compound & symmetry & system & method & remark & result & expt. \\
\hline
cubic Ir6La4O19 & #197 & (321)-oriented surface & DFT (r2SCAN) & may be polar & surface energy 1.4 J/m^2 & - \\
amorphous Ta0.94Al0.06O2.44 & - & - & r2SCAN+rVV10 & a learned potential made the glass; this method failed its lab check; its conductivities tend to be low & κAF(300 K) 0.695 W/m-K; α(300 K) 0.318 mm²/s & - \\
orthorhombic Ge2Sr5Te2 & #64 & - & r2SCAN+rVV10 & - & incompressibility 38 GPa & - \\
tetragonal CaLa2Rh4Sb3 & #115 & - & DFT (r2SCAN) & - & net magnetic moment μ 0.1 μB/atom & - \\
orthorhombic Ba2BiInSe5 & #36 & (100)-oriented surface, half a layer of Ba2BiInSe5 termination above Ba2BiInSe5 & r2SCAN+rVV10 & - & offset of occupied surface levels above the VB edge 0.11 eV; half the trace of the surface stress tensor (tensile positive) 0.2 N/m & - \\
tetragonal F8Na2NpSr & #119 & - & DFT (r2SCAN) & - & calculated band gap 1.8 eV & - \\
Ruddlesden-Popper Sr2SnO4 & I4/mmm & -1% uniaxial strain along [110] & hybrid DFT (HSE06) & - & cell length a 4.045 angstrom; lattice parameter c 12.64 angstrom; mass density 5.747 g/cc; average nearest-neighbour interatomic distance 2.143 angstrom; minimum first-shell coordination distance d_min of Sn 2.023 angstrom; largest Sn–ligand distance in the first coordination shell 2.061 angstrom & unstrained Sr2SnO4 (K2MgF4 type, I4/mmm): a = 4.037, c = 12.53 Å \\
monoclinic GaTe4V2 & #12 & - & r2SCAN+rVV10 & - & orbital-resolved DOS at EF for Ga 4s (eV⁻¹ per Ga atom) 0.30; orbital-resolved DOS at EF for Ga 4p (eV⁻¹ per Ga atom) 0.055; orbital-resolved DOS at EF for V 3d (eV⁻¹ per V atom) 0.55; orbital-resolved DOS at EF for Te 5s (eV⁻¹ per Te atom) 0.016; orbital-resolved DOS at EF for Te 5p (eV⁻¹ per Te atom) 0.19 & - \\
Mo2C on a BP (110) substrate & - & - & DFT (r2SCAN) & - & interface energy per unit area 1.38 J/m^2 & - \\
hexagonal As2CoHfY & #186 & - & Boltzmann equation in r2SCAN & - & off-diagonal fraction κOD/κL at 300 K (BTE, r2SCAN) 1.10 %; κL anisotropy (max/min) at 300 K from the r²SCAN phonon BTE 1.55; minimum principal component of κph(300 K) from the BTE at the r²SCAN level 5.90 W/m-K; r2SCAN Boltzmann-equation mean phonon linewidth relative to frequency at 300 K 0.58 %; r2SCAN direction-averaged lattice thermal conductivity κL at 300 K 8.1 W/m-K & - \\
smithsonite (zinc carbonate) & #167 & F substitutional on O (FO) & hybrid DFT (HSE06) & - & (+1/0) thermodynamic transition level above the valence band edge 4.21 eV; (+1/0) thermodynamic transition level below the conduction band edge 1.62 eV; (0/−1) thermodynamic transition level above the valence band edge 4.24 eV; (0/−1) thermodynamic transition level below the conduction band edge 1.58 eV & - \\
tetragonal tantalum metal & #136 & Ta 4f core level, reference: tantalum, in space group 229 & DFT (r2SCAN) & - & BE relative to EF 21.90 eV; core-level shift 0.30 eV; core-level shift in the initial-state approximation 0.22 eV; core-level shift due to final-state effects 0.08 eV & - \\
triclinic Cu13Pd2 & #2 & biaxially strained by +3% in the (001) plane, cell otherwise fixed & GAM & - & calculated band gap 0.0 eV & - \\
monoclinic Ge2P2S6 & #7 & - & r2SCAN+rVV10 & - & elastic constant C46 -1.5 GPa & - \\
cubic Cu4NiPt3Sc4Sn4 & #215 & (001) plane strained biaxially by +2% & mBEEF & - & DOS within ~0.4 eV of EF 0.336 states/eV per atom & - \\
HfZrO4 & Pc & Si on Hf's site next to W on Hf's site, an ordered alloy & PBE0 & - & E_bind (positive = bound) for (Si(Hf)-W(Hf))^{+3} from Si(Hf)^{+1} + W(Hf)^{+2} 0.32 eV; E_bind (positive = bound) for (Si(Hf)-W(Hf))^{+2} from Si(Hf)^{0} + W(Hf)^{+2} 0.72 eV; E_bind (positive = bound) for (Si(Hf)-W(Hf))^{+1} from Si(Hf)^{0} + W(Hf)^{+1} 0.50 eV; E_bind (positive = bound) for (Si(Hf)-W(Hf))^{0} from Si(Hf)^{0} + W(Hf)^{0} 0.08 eV; E_bind (positive = bound) for (Si(Hf)-W(Hf))^{-1} from Si(Hf)^{0} + W(Hf)^{-1} 0.41 eV & - \\
cubic SrS (100)/cubic BaSnO3 (100) heterojunction & - & - & r2SCAN+rVV10 with HSE06 band edges & - & valence band offset Ev(film) − Ev(substrate) 1.89 eV; conduction band offset Ec(film) − Ec(substrate) 2.72 eV & - \\
hexagonal In3IrMg3Pd2 & #189 & - & DFT (r2SCAN) & - & electric field gradient (EFG) Vzz at magnesium nuclei 0.41 ×10²¹ V/m²; asymmetry parameter of the electric field gradient at Mg 0.61; modulus of the magnesium nuclear quadrupole coupling e²Qq/h 1.99 MHz; highest ν_NQR(Mg) 0.562 MHz; electric field gradient (EFG) Vzz at indium nuclei -12.5 ×10²¹ V/m²; asymmetry parameter of the electric field gradient at In 0.29 & - \\
hexagonal AlC2GeMo4 & #187 & - & PET-MAD-S 1.6 (machine-learned potential) & - & wavenumber of the lowest-lying optical phonon at the Brillouin zone centre (negative if imaginary) 75.30 cm⁻¹ & - \\
monoclinic GeNaO5Ta & #15 & electrons & r2SCAN+SOC & - & peak τ-scaled power factor σS²/τ at 300 K under the constraint abs(S) ≥ 100 μV K⁻¹ 3.7 ×10¹⁰ W/(m K² s); peak τ-scaled power factor σS²/τ at 600 K under the constraint abs(S) ≥ 100 μV K⁻¹ 14 ×10¹⁰ W/(m K² s) & - \\
amorphous O-Ta (28.6 at.% Ta, balance O) & - & Al interstitial (Al(i)), site average & hybrid DFT (HSE06) & this method missed its lab check; a learned potential made the glass; only 1 of 6 sites gave a value & vertical transition level (+2 → +3) relative to the valence band maximum 2.63 eV; vertical charge transition level below the CBM, charge +2 to +3 2.25 eV; vertical transition level (+1 → +2) relative to the valence band maximum 2.89 eV; vertical charge transition level below the CBM, charge +1 to +2 1.99 eV & - \\
Gd2Si2O7 & P21/c & at 300 K & DFT (r2SCAN) & - & median mean free path of heat-carrying phonons 24 nm; thermal-conductivity-weighted median phonon group velocity 2.6 km s⁻¹; κ-weighted median phonon relaxation time 8.3 ps & - \\
trigonal BiMoO6Sc & #163 & (0001)-oriented surface, half a layer of Bi termination above 3 O & DFT (r2SCAN) & - & calculated surface gap 1.05 eV & - \\
AgTiNbO5 & Pnma & - & DFT (r2SCAN) & - & mass density 5.08 g/cc; formation energy with respect to competing phases 17 meV per atom; cohesive energy Ec 6.06 eV/atom & - \\